First-principles data

PBEsol run on Ca3AlGa2Si2TaO14 in C2 finished: formation energy = -2.8 eV/atom
r2SCAN with HSE06 band edges run on 6H-SiC in P63mc, As on Si's site, site 2b at 1/3 2/3 0.83 (remark: further charges may be stable) finished: transition level above valence band (+1/0) = 2.83 eV, transition level below conduction band (+1/0) = 0.08 eV; vs experiment: SiC (4H, P63mc): defect level below the conduction band = 127 meV (for As, donor, cubic site)
r²SCAN run on monoclinic LiOsO4 in P2/c finished: formation energy = -1.4 eV/atom
derived from HSE06, and from the study of self-trapping (r2SCAN, with the carrier's self-interaction removed), with any spin-orbit correction run on cubic TiV2O7 in Pa-3 finished: calculated band gap, with any spin-orbit shift, less the depth of the self-trapped hole's level = 2.21 eV
r²SCAN run on Au7Ga in Fm-3m finished: unscreened plasma energy of free electrons = 6.74 eV, plasmonic quality −ε1/ε2 at 633 nm = 1.1, sunlight absorbed by an opaque piece = 25 %, daylight through a 10 nm film = 37 %, mean interband ε2 from 800 to 2500 nm = 38
r²SCAN run on TiNi9Sn2 in P4/mmm finished: absorption of a small sphere in water (400 to 700 nm) = 15 μm²/μm³, absorption of a small sphere in water (700 to 1350 nm) = 2.7 μm²/μm³
PBEsol+SOC run on Fe5Mn3 in I4/mmm finished: density of states within about 0.2 eV of the Fermi level = 1.193 states/eV per atom, largest spin moment on one atom = 2.085 μB, largest orbital moment on one atom, in size = 0.047 μB
r²SCAN run on tetragonal Mn2Au10AlIn in I4/mmm, spins ferromagnetic finished: formation energy = -0.2 eV/atom
r²SCAN run on monoclinic Y5Cu2 in C2/c finished: states at the Fermi level per eV per atom of its element (Y 4d) = 0.91, states at the Fermi level per eV per atom of its element (Cu 3d) = 0.073
r2SCAN with HSE06 band edges run on BaSr3O4 in Cmmm, N on O's site, site 4i at 0 0.26 0, in the growth that favours it most finished: formation energy with Fermi level in mid gap = 1.16 eV
HSE06+BSE run on reidite (ZrSiO4) in I41/a finished: binding energy of the lowest direct exciton = 0.942 eV, energy of the lowest bright exciton = 5.145 eV, refractive index at 589 nm with excitons = 2.050; vs experiment: ZrSiO4 (zircon, I41/amd): refractive index = 1.92 (visible light)
TM run on CmAs, thin film exposing the (001) face, about 12 Å thick finished: work function = 3.8 eV